Computed values

| Compound | Space group | System | Method | Remark | Result | measured |
|---|---|---|---|---|---|---|
| orthorhombic OsB2 | Pmmn | - | r²SCAN | - | mean Bader charge (Os) 0.10 e; mean Bader charge (B) -0.05 e | - |
| Mg7Sb | P-6m2, hexagonal | - | LDA | doubtful | density of states within about 0.4 eV of the Fermi level 0.407 states/eV per atom | - |
| Bi3O2S3 | I4/mmm, tetragonal | H_i center, in the growth regime where the defect forms most readily | r2SCAN+rVV10 with HSE06 band edges | - | formation energy with Fermi level in mid gap 0.81 eV | - |
| TcCu2I6 | R-3, rhombohedral | (0001) surface plane | r²SCAN | - | surface ionization energy 5.6 eV | - |
| GaCo8Mn8Ti15 | F-43m, cubic | - | r²SCAN | - | density 6.91 g/cm³; energy above competing phases 46 meV/atom; cohesive energy 4.54 eV/atom; states at Fermi level 0.14 per eV per atom | - |
| PuK3Br7 | Cm, monoclinic | - | r2SCAN+rVV10 | - | site moments (Pu) 4.07 μB | - |
| Pb2PdBr6 | P21/c | (100) surface, ending in Br over Pb | r2SCAN+rVV10 | - | surface energy 0.3 J/m2 | - |
| PtS | P42/mmc, tetragonal | r²SCAN-relaxed geometry | LC-ωPBE | - | computed least direct gap 6.38 eV | band gap = 0.64 eV (tetragonal, B17, polycrystal, thermal gap, p-type) |
| Cd4BeSe5 | I-4 | interstitial Cd, in the growth that favours it most | r2SCAN+rVV10 with HSE06 band edges | - | formation energy with Fermi level in mid gap 1.32 eV | - |
| stannite HgCu2GeS4 | I-42m, tetragonal | - | sX-LDA | - | computed band gap 1.3 eV | HgCu2GeS4 (high-temperature orthorhombic, Pmn21): band gap = 1.6 eV |
| NbNaS2 | P63/mmc, hexagonal | temp. 300 K | r²SCAN | - | lattice thermal conductivity 14 W/(m K); isotopically pure lattice thermal conductivity 14 W/(m K); lattice thermal conductivity in 100 nm grains 9.1 W/(m K); lattice thermal diffusivity 7.0 mm²/s; isochoric heat capacity 2.04 MJ/(m³ K); heat capacity weighted anharmonic linewidth percent of frequency 0.82 | - |
| monoclinic Ga2O3 | - | nearest-neighbor Zr_Ga–N_O pair | r²SCAN | N_O–Zr_Ga(+5) may not be converged; the host may rearrange around N_O–Zr_Ga(+5) | transition level above valence band (+5/+2) -0.48 eV | - |